At the MACE-MPA-0 (machine-learned potential) level, NiAs-type SnCu shows a unit-cell volume (Z = 2) of 77.47 Å³ and a volume per atom of 19.37 Å³.
According to AM05, D022 VPt3 (I4/mmm) has a unit cell volume (Z = 2) of 114.4 Å³.